First-principles data

monoclinic Sr2Ag2In3 (C2/m) by r²SCAN => V/N 27.0 A^3/atom
orthorhombic V3AlN (Cmcm) by r²SCAN => V/N 12.0 A^3/atom